{"compound": "trigonal BiPtSe", "space_group": "P3m1, no. 156", "method": "r2SCAN meta-GGA", "Bi 6s partial density of states at the Fermi level per eV per Bi atom": 0.032, "Bi 6p partial density of states at the Fermi level per eV per Bi atom": 0.39, "Pt 5d partial density of states at the Fermi level per eV per Pt atom": 0.28, "Se 4p partial density of states at the Fermi level per eV per Se atom": 0.69}
{"compound": "orthorhombic ZrSnO4", "space_group": "Cmmm, no. 65", "system": "absolute temperature 600 K", "method": "r2SCAN meta-GGA", "wavenumber below which vibrational modes carry 50% of the heat current [cm^-1]": 94, "wavenumber below which vibrational modes carry 90% of the heat current [cm^-1]": 256}
{"compound": "(001) orthorhombic RbI3 surface", "space_group": "Pnma, no. 62", "system": "slab thickness = 14.7 Å", "method": "mBEEF", "surface IP [eV]": 6.64}
{"compound": "orthorhombic Sr2MnGaTe5", "space_group": "Cmc2_1, no. 36", "method": "r2SCAN+rVV10", "phonon cutoff frequency [cm^-1]": 238, "phonon band centre [cm^-1]": 107, "Debye temperature from the first moment of the phonon density of states [K]": 205, "maximum phonon gap width Δω_max [cm^-1]": 17, "E_ZPE [meV atom⁻¹]": 19.9, "specific heat at constant volume at 298 K [kJ/(kg K)]": 0.233}
{"compound": "Li2FeSiO4", "space_group": "Pmn21", "system": "Cu substituting for Fe, 1 in 4", "method": "SOGGA11", "remark": "doubtful: it includes the strain energy of another functional's geometry", "substitutional energy [eV]": 0.24}
{"compound": "cubic YB12", "space_group": "Fm-3m, no. 225", "method": "r2SCAN meta-GGA", "K0 [GPa]": 223}
{"compound": "monoclinic SrY2Ni4Ga2", "space_group": "C2/m, no. 12", "method": "r2SCAN meta-GGA", "unscreened Drude plasma energy [eV]": 3.29, "minimum unscreened plasma energy over polarizations [eV]": 2.34, "lowest bulk plasmon energy [eV]": 12.82, "quasi-static Q_LSPR (−ε1/ε2) at 633 nm": 0.17, "αs (opaque sample) [%]": 40, "luminous transmittance of a 10 nm thick film [%]": 31}
{"compound": "orthorhombic Sc2S3", "space_group": "Pnma, no. 62", "system": "absolute temperature 300 K", "method": "r2SCAN meta-GGA", "cubic anharmonicity of the forces at classical thermal amplitudes as a percentage of the harmonic term": 17, "percentage contribution of four-phonon processes to the scattering of heat-carrying phonons": 9, "off-diagonal contribution to lattice thermal conductivity in percent": 23}
{"compound": "AgI", "space_group": "F-43m", "method": "r2SCAN+rVV10", "dNN(Ag–I) [Å]": 2.82}
{"compound": "Co5RhS8", "space_group": "F-43m", "method": "r2SCAN meta-GGA", "logarithmic derivative of the magnetic moment with respect to volume": 2.19, "K [GPa]": 115}
{"compound": "monoclinic Th3Sb2N2", "space_group": "C2/m, no. 12", "method": "r2SCAN meta-GGA", "formation energy relative to the convex hull [meV atom⁻¹]": 0.0, "E_coh per atom [eV/atom]": 6.26, "density [g/cc]": 9.23, "SOC-corrected formation energy [eV/atom]": -1.625}
{"compound": "Ba2Cu2HfSe5", "space_group": "C2/m", "system": "electrons", "method": "r2SCAN + SOC", "remark": "The undoped crystal's own electrons and holes change the coefficient by 10 μV/K or more up to 10¹⁸ per cm³ at 300 K, up to 10¹⁹ at 600 K and up to 10²⁰ at 900 K, and the second set's often at heavier doping and lower temperature too. Those values hang on the gap, and on giving electrons and holes the same relaxation time. r2SCAN usually makes a gap too narrow. HSE06 gives these bands a gap of 0.67 eV", "peak thermoelectric power factor per relaxation time at 300 K for a thermopower magnitude of 100 μV/K or more [×10¹⁰ W/(m K² s)]": 5.1}
{"compound": "Au2InGa2", "space_group": "P63/mmc", "method": "r2SCAN meta-GGA", "vibrational free energy at 50 K [meV atom⁻¹]": 19, "vibrational free energy at 100 K [meV atom⁻¹]": 12, "vibrational free energy at 200 K [meV atom⁻¹]": -16, "vibrational free energy at 298 K [meV atom⁻¹]": -56, "vibrational free energy at 600 K [meV atom⁻¹]": -223, "vibrational free energy at 1000 K [meV atom⁻¹]": -504}
{"compound": "MnSnAl", "space_group": "P42/mmc", "method": "HSE12s", "magnetization M [Bohr magnetons per atom]": 1.33}
{"compound": "triclinic Sr2CoWO6", "space_group": "P-1, no. 2", "system": "Co–W exchange defect, charge: 0", "method": "r2SCAN+U", "formation energy of a pair of neighbouring anti-site defects [eV]": 3.19}
{"compound": "ZnSe0.964O0.036", "space_group": "F-43m", "system": "random alloy", "method": "r2SCAN meta-GGA", "energy of mixing [meV atom⁻¹]": 17.4, "symmetric Margules parameter W [eV per shared site]": 0.992, "density [g/cc]": 5.31, "V/V_Vegard − 1 [%]": -0.2}